## Mo2VN3 (P-6)
PET-OMat-S (machine-learned potential) results
unit cell volume (Z = 1): 61.83 Å³
volume per atom: 10.31 Å³

## Zr<sub>3</sub>Ti<sub>4</sub>N<sub>7</sub> (C2/m)
PET-OMAD-S (machine-learned potential) results
unit cell volume (28 atoms): 291.7 Å³
volume per atom: 10.42 Å³

## Ta<sub>8</sub>V<sub>2</sub>W<sub>2</sub>O<sub>7</sub> (Cmmm)
PBE results
unit cell volume: 500.5 Å³
number of formula units Z: 2
volume per atom: 13.17 Å³

## YBi (P-6m2)
r2SCAN results
unit cell volume (Z = 1): 65.34 Å³
volume per atom: 32.67 Å³

## LiBC (P63/mmc)
PBE results
unit cell volume: 45.95 Å³
number of atoms in the cell: 6

## NbRh<sub>4</sub>Al<sub>5</sub> (P4/mmm)
PET-MAD-S 1.6 (machine-learned potential) results
unit cell volume (10 atoms): 139.5 Å³

## Ba2Au3Si (Imm2)
r2SCAN+rVV10 results
unit cell volume: 328.4 Å³
number of atoms in the cell: 12

## Ni<sub>3</sub>TlSnSe<sub>2</sub> (R-3m)
r2SCAN results
unit cell volume (hexagonal axes, 21 atoms): 373.8 Å³